Computed values

| formula | symmetry | system | method | remark | result |
|---|---|---|---|---|---|
| Ag1 Ge1 Se4 Sn2 | P2/m, no. 10 | - | r²SCAN | - | formation enthalpy -0.29 eV/atom |
| α-CuAlCl₄ | - | copper vacancy | r2SCAN with HSE06 band edges | further charges may be stable | ZPL position for electron capture by a center of charge 0 3.21 eV; lattice reorganization energy λ (e⁻ capture, initial q = 0) 0.49 eV; avg. phonon energy (e⁻ capture at q = 0) 42 meV; lower bound on the Huang–Rhys factor S for electron capture in charge state 0 11.5; classical electron capture barrier ΔEb (initial charge 0) 3.81 eV; luminescence band maximum for radiative capture of an electron by the defect with charge 0 2.73 eV |
| F7 Ni2 Rb1 Tl2 | I4/mmm, no. 139 | - | r2SCAN+U | - | mean atoms-in-molecules (AIM) basin volume for Rb 20.9 Å³; mean atoms-in-molecules (AIM) basin volume for Tl 27.6 Å³; mean atoms-in-molecules (AIM) basin volume for Ni 8.6 Å³; mean atoms-in-molecules (AIM) basin volume for F 12.8 Å³ |
| Ni2Pd7 | Fmmm | - | PBEsol | - | compression modulus 205 GPa |